Calculated properties

| Compound | Symmetry | Theory | Result |
|---|---|---|---|
| PtCu₂ | Fm-3m, No. 225 | WC | cell volume V (Z = 4) 187.5 Å³ |
| Y₂SnSe | R-3m, No. 166 | DFT (LDA) | cell volume V (hexagonal axes) 301.6 Å³; number of atoms in the cell 12 |
| IrSb | P6₃/mmc, No. 194 | DFT-PBEsol | cell volume V (4 atoms) 77.29 Å³; volume per atom 19.32 Å³ |
| zinc silicon nitride (ZnSiN₂) | P-6m2, No. 187 | PBE+D3 | cell volume V 49.13 Å³; number of atoms in the cell 4 |
| tantalum monoarsenide (TaAs) | P6₃/mmc, No. 194 | DFT-PBE | cell volume V (Z = 2) 70.23 Å³; volume per atom 17.56 Å³ |
| Ga₂Al₂SnO₈ | C2/m, No. 12 | revPBE | cell volume V 302.9 Å³; number of atoms in the cell 26 |
| Lu₂PtTe | R-3m, No. 166 | DFT-r2SCAN | cell volume V (hexagonal axes, Z = 3) 309.6 Å³; volume per atom 25.80 Å³ |
| MgYAuGa | F-43m, No. 216 | DFT-r2SCAN | cell volume V (Z = 4) 325.7 Å³; volume per atom 20.35 Å³ |
| Sc₂Cu₂In | P4/mbm, No. 127 | MACE-MPA-0 (machine-learned potential) | cell volume V (Z = 2) 184.5 Å³; volume per atom 18.45 Å³ |
| FeCo6Pd | P3m1 | DFT-PBEsol | cell volume V 89.08 Å³; number of atoms in the cell 8 |
| Ca₂Pt₂Zn | Immm, No. 71 | DFT-r2SCAN | cell volume V 208.7 Å³; number of formula units Z 2; volume per atom 20.87 Å³ |
| Na₂CdIrF₈ | Cmmm, No. 65 | DFT-r2SCAN | cell volume V 343.4 Å³; number of atoms in the cell 24; volume per atom 14.31 Å³ |
| W2MoC3 | Cm | SevenNet-l3i5 (machine-learned potential) | cell volume V 253.5 Å³; number of atoms in the cell 24; volume per atom 10.56 Å³ |
| Ca₄PdPt₃In₂ | P1, No. 1 | DFT-HSE06 | cell volume V 229.6 Å³; number of atoms in the cell 10 |
| ScPd2Pb | Fm-3m | DFT-r2SCAN | cell volume V (Z = 4) 292.5 Å³ |
| WNb₄ | C2/m, No. 12 | HSE03 | cell volume V 173.3 Å³; number of formula units Z 2; volume per atom 17.33 Å³ |
| Sr2CoO4 | I4/mmm | DFT-r2SCAN | cell volume V 178.6 Å³; number of formula units Z 2 |
| Sc₄CBi₂ | I4/mmm, No. 139 | DFT-r2SCAN | cell volume V (14 atoms) 306.5 Å³ |
| InGa₂Sb₃ | Imm2, No. 44 | DFT-PBEsol | cell volume V (Z = 2) 365.6 Å³ |
| In₂Al₂AsSb₃ | Pm, No. 6 | DFT-PBEsol | cell volume V 241.0 Å³; number of formula units Z 1 |
| Li2HgPd2O4 | C2/m | DFT-r2SCAN | cell volume V 229.5 Å³; number of atoms in the cell 18 |
| Hf₄CN | Cmmm, No. 65 | DFT-r2SCAN | cell volume V 189.8 Å³; number of formula units Z 2 |
| Y3Cu2Ag | P4/mmm | DFT-HSE06 | cell volume V (Z = 1) 133.7 Å³ |
| Sr₃Ni₂O₆ | C2/m, No. 12 | r²SCAN+U | cell volume V (Z = 4) 581.2 Å³ |